DFT results

crystal & symmetry & theory & result \\
\hline
Na2TlUCl6 & R3 & HSE & computed minimum vertical gap between the valence and conduction bands 3.18 eV \\
Y4CuZn2Ga & R-3m & r²SCAN & R at λ = 450 nm 48 %; R at λ = 550 nm 48 %; R at λ = 633 nm 48 %; R at λ = 650 nm 48 % \\